{"compound": "BW3", "space_group": "Cmcm, #63", "method": "r²SCAN", "spectral reflectance R(λ) at 450 nm [%]": 53, "spectral reflectance R(λ) at 550 nm [%]": 55, "spectral reflectance R(λ) at 633 nm [%]": 57, "spectral reflectance R(λ) at 650 nm [%]": 57}
{"compound": "RbKCeF6", "space_group": "P-31c", "method": "r²SCAN", "hull distance [meV/atom]": 75, "cohesive energy [eV atom⁻¹]": 4.77, "density [g/cm3]": 3.20}
{"compound": "AuCo2Lu2Mg3Y", "space_group": "Amm2, #38", "method": "PBEsol", "volume per atom [A^3/atom]": 19}
{"compound": "Al4CaMg", "space_group": "F-43m, #216", "method": "r²SCAN", "NN Al–Al separation [Å]": 2.76, "distance between the nearest calcium and aluminum atoms [Å]": 3.24, "distance between the nearest magnesium and aluminum atoms [Å]": 3.24}
{"compound": "tetragonal strontium titanium trioxide", "space_group": "I4/mcm, #140", "system": "magnesium at the titanium position", "method": "HSE06", "remark": "sensitive to the host's soft mode; the perfect host can distort, which the reference lacks; the host may rearrange around Mg_Ti(0)", "spin magnetic moment in the 0 charge state [Bohr magnetons]": 0}
{"compound": "(1 0 0) AlGeMn2 surface", "space_group": "I4/mmm, #139", "method": "r²SCAN", "E_vac − E_F [eV]": 4.4}
{"compound": "chromium monosilicide (CrSi)", "space_group": "P4/nmm, #129", "method": "r²SCAN", "mean imaginary dielectric constant ε₂ due to interband transitions at wavelengths of 800 to 2500 nm": 37}
{"compound": "Fe2Ge3Sc3", "space_group": "Cmcm, #63", "method": "r²SCAN", "volume scaling exponent of the magnetic moment": 1.56, "B [GPa]": 100}
{"compound": "Bi2Si3O9", "space_group": "P63/m", "system": "Li substituting for Bi, 1 in 4", "method": "HSE06", "calculated widest gap in the density of states around E_F [eV]": 2.867, "calculated gap between the highest occupied and lowest unoccupied levels [eV]": 1.881}
{"compound": "F15Fe2Mn2Os", "space_group": "R-3c, #167", "method": "r2SCAN+U", "calculated E_g^dir [eV]": 0.77}
{"compound": "LuVO3", "space_group": "Pnma", "system": "(001) surface, 10.3 Å film", "method": "rMS-RPBEl", "near-Fermi-level density of states (DOS, window half-width ≈ 0.2 eV) [states/eV per atom]": 0.269, "spin polarization near the Fermi level [%]": 100, "maximum site-projected spin moment [Bohr magnetons]": 1.851}
{"compound": "ordered K0.5Na0.5Zn0.5Cd0.5Sb0.5As0.5", "space_group": "P3m1, #156", "method": "r2SCAN+D3(BJ)", "remark": "doubtful: it includes the strain energy of another functional's geometry", "E_form [eV atom⁻¹]": -0.5}
{"compound": "K3Sb7O9S3", "space_group": "P63", "method": "HSE06", "calculated band gap [eV]": 2.5, "experiment": "optical gap = 2.25 eV (cetineite, single crystal, 298 K, photoconductivity onset)"}
{"compound": "Ga8N5P3", "space_group": "P3m1", "system": "As substituting for N (site 1 of 5), 1 in 15", "method": "LDA", "remark": "doubtful: it includes the strain energy of another functional's geometry", "substitutional energy [eV]": 1.0}
{"compound": "Al3AsBP3", "space_group": "Pmm2, #25", "method": "optB86b-vdW", "calculated min. direct gap [eV]": 0.758}
{"compound": "moschelite (HgI)", "space_group": "I4/mmm", "method": "r2SCAN+rVV10", "hull distance [meV/atom]": 0.0, "cohesive energy [eV atom⁻¹]": 1.39, "density [g/cm3]": 7.74, "formation enthalpy with spin-orbit coupling [eV atom⁻¹]": -0.284, "experiment": "density = 7.7 g/cm³ (tetragonal, X-ray density), formation enthalpy = -121.3 kJ/mol for Hg2I2, or -0.3143 eV/atom (298 K)"}
{"compound": "epsilon-bismuth sesquioxide", "system": "oxygen self-interstitial", "method": "r2SCAN with HSE06 band edges", "remark": "further charges may be stable", "transition level ε(0/2+) measured from the VBM [eV]": 0.60, "transition level ε(0/2+) measured down from the CBM [eV]": 2.68}
{"compound": "Co2NiV", "space_group": "R-3m, #166", "method": "PBEsol+DMFT at 600 K with a fixed double counting", "magnetic-ion contribution to the states at the poorer edge of the DMFT gap (0 if there is no gap or a wide band sets it) [%]": 0.00}
{"compound": "P in place of Ge or Si at the interface of CoSi2(001) on Si0.5Ge0.5(001)", "system": "1.62×10¹⁴ per cm²", "method": "HSE06", "remark": "the contact is strongly strained; an idealized interface; the same calculation in r2SCAN failed its lab check", "segregation energy from bulk Si0.5Ge0.5 [eV]": -1.23, "segregation energy from bulk CoSi2 [eV]": -0.47, "dopant energy in bulk CoSi2 relative to bulk Si0.5Ge0.5 [eV]": -0.76}
{"compound": "lithium metagermanate (Li2GeO3)", "space_group": "Cmc21, #36", "system": "at 300 K", "method": "r²SCAN", "third-order force as a percentage of the second-order force for classical thermal displacements": 18, "% of heat-carrying phonon scattering from 4ph processes": 6, "wave-like tunneling share of κ_L in percent": 3}
{"compound": "BaIrO6Pt", "space_group": "P312, #149", "method": "SevenNet-0 (machine-learned potential)", "bulk modulus K [GPa]": 86}
{"compound": "CoI6U", "space_group": "P-1, #2", "method": "r2SCAN+U+rVV10", "hull distance [meV/atom]": 7, "density [g/cm3]": 5.53}
{"compound": "amorphous Zn-Ga-Al-Zr-O (cation ratio Zn:Ga:Al:Zr = 52:24:17:7)", "method": "r2SCAN+rVV10", "remark": "a learned potential made the glass", "ion-clamped dielectric constant": 3.68, "ε_s": 12.5}
{"compound": "N9PRaSi5", "space_group": "Pmn21, #31", "method": "r²SCAN", "E_form [eV atom⁻¹]": -1.2}